Mn2FeO2(AsO4) (P-1) was studied in r2SCAN+U, where its volume of the conventional unit cell equals 240.8 Å³, its number of formula units Z equals 2 and its volume per atom equals 12.04 Å³.
In2GaAlO6 (Cm) was studied in PBE, where its cell volume V equals 233.5 Å³, its number of formula units Z equals 2 and its volume per atom equals 11.67 Å³.
Within r2SCAN, Ti5P2 (C2/c) is found to have a unit cell volume of 429.2 Å³, a number of atoms in the cell of 28 and a volume per atom of 15.33 Å³.
Fe2CoNi (Pmmm) was studied in SevenNet-0 (machine-learned potential), where its conventional cell volume (4 atoms) equals 45.51 Å³.
Within RPBE, IrCoAgAl (F-43m) is found to have a conventional cell volume of 234.9 Å³, a number of atoms in the cell of 16 and a volume per atom of 14.68 Å³.
Within B1WC, chalcopyrite silver gallium selenide is found to have a unit cell volume (16 atoms) of 385.6 Å³.
scandium tantalate (P21/c) was studied in PBEsol, where its unit-cell volume equals 141.4 Å³ and its number of formula units Z equals 2.
CrPt2Ag (P4/mmm) was studied in r2SCAN, where its cell volume (Z = 1) equals 60.84 Å³.
Within r2SCAN+rVV10, C5H11GdO8 (P21/m) is found to have a cell volume V (50 atoms) of 467.0 Å³.
HfVGa (P4/nmm) was studied in PBEsol, where its cell volume (Z = 2) equals 98.10 Å³.
Within rVV10, SnSTe (R-3m) is found to have a volume of the unit cell (hexagonal axes, 18 atoms) of 499.3 Å³ and a volume per atom of 27.74 Å³.
Within r2SCAN, Ba122 (I4/mmm) is found to have a unit cell volume (10 atoms) of 215.2 Å³.
ZrSn3Se8 (P-3m1) was studied in SCAN+rVV10, where its volume of the unit cell (Z = 1) equals 317.1 Å³ and its volume per atom equals 26.43 Å³.
Within PBEsol, Co2Ni5 (Immm) is found to have a unit cell volume of 145.1 Å³, a number of formula units Z of 2 and a volume per atom of 10.36 Å³.
Within HSE12, Hf2Ru (P-3m1) is found to have a unit cell volume of 110.2 Å³ and a number of formula units Z of 2.
Within PBE, CoH3 (R-3c) is found to have a unit cell volume (hexagonal axes) of 132.1 Å³ and a number of atoms in the cell of 24.